Y2NiGe6 (space group Amm2, #38)
functional: DFT-r2SCAN
rigidity modulus: 62.6 GPa
Young's modulus (Y): 153 GPa
transverse contraction ratio: 0.22
crystal density: 6.49 g/cm3
bulk modulus −V(∂P/∂V): 90.0 GPa
A^U: 0.06

InAlTeO6 (space group P-31c), at 600 K
functional: DFT-r2SCAN
frequency at 50% cumulative lattice thermal conductivity for 100 nm grains: 104 cm-1
frequency at 90% cumulative lattice thermal conductivity for 100 nm grains: 288 cm-1

GaVMoO6 (space group P42nm)
functional: r²SCAN+U
mean V spin moment together with the spin it induces in its surroundings: 1 μB
mean Mo spin moment together with the spin it induces in its surroundings: 1 μB

PbAu2SiS4 (space group I222, #23)
functional: DFT-PBEsol
remark: doubtful: it relaxed to a cell whose proportions differ from the given one's by over 8%
hole effective mass (harmonic mean over directions): 0.442 m₀